Compound  Space group  System  Method  Remark  E_f [eV]
Cs₂AgCl₇  C2/m  neutral Cl vacancy (2-fold site), 30-atom cell, from the pure elements  GGA-PBEsol  -  0.9
Rb₂UO₄  I4/mmm  neutral Rb vacancy, 35-atom cell, from the pure elements  TM  doubtful: it includes the strain energy of another functional's geometry  4.1
FeAg₃F₇  Cmmm  neutral F vacancy (4-fold site), 33-atom cell, from the pure elements  GGA-PBEsol  not the ground state  2.0
HfZr3VN5  I4mm  neutral Zr vacancy (site 2 of 3), 50-atom cell, from the pure elements  SevenNet-l3i5 (machine-learned potential)  not the ground state  2.6